[HSE06] GaAlInAs2Sb (Cm): ΔE_mix vs. Cm InGa2As2Sb and Cm InAl2As2Sb = 6.746 meV/atom